derived from perturbation theory for the dielectric response (r²SCAN) gives SiAsBr in P2_1/m an in-plane birefringence of 0.072. derived from perturbation theory for the dielectric response (r²SCAN) gives ScSCl in Pmmn an in-plane birefringence of 0.136. derived from perturbation theory for the dielectric response (r²SCAN) gives AuPO4 (gold(III) phosphate) in Ibam an in-plane birefringence of 0.114.